| crystal | symmetry | case | method | electronic DOS in a window of about ±0.4 eV centered on the Fermi energy [states/eV per atom] |
|---|---|---|---|---|
| Y5Ir2In4 | Pbam | - | DFT-r2SCAN | 0.511 |
| monoclinic Nb2Te | #12 | iodine substitutional on tellurium (site 2 of 2), 1 in 12 | r²SCAN-L | 0.634 |